First-principles data

## Cu2CdSiSe3S [Cm]
r²SCAN results
incompressibility: 70 GPa

## CoMnS$_4$ [P2$_1$/c]
r²SCAN results
incompressibility: 106 GPa

## CeNi$_4$Ga [Cmmm]
r²SCAN results
incompressibility: 155 GPa

## LuSbO$_4$ [P2/c]
r²SCAN results
incompressibility: 137 GPa

## Ca$_2$Au$_2$Mg$_3$ZnGa$_2$ [C2]
GGA-PBEsol results
incompressibility: 59 GPa

## Pd6SnSb2 [P-62m]
r²SCAN results
incompressibility: 141 GPa

## CaGeO$_3$ perovskite [Pnma]
GGA-PBE results
incompressibility: 166 GPa
expt.: bulk modulus 194 GPa (GdFeO3-type perovskite, isothermal, from high-pressure compression)

## YNiAl3 [Pnma]
r²SCAN results
incompressibility: 101 GPa

## PdAu$_2$Zn [P4/mmm]
r²SCAN results
incompressibility: 158 GPa

## Cd$_3$Be$_2$Se$_5$ [Imm2]
SG4 results
incompressibility: 57 GPa

## BiMg2O2(AsO4) [Pnma]
r²SCAN results
incompressibility: 95 GPa

## Ga$_2$SSe$_2$ [P-3m1]
rev-vdW-DF2 results
incompressibility: 33 GPa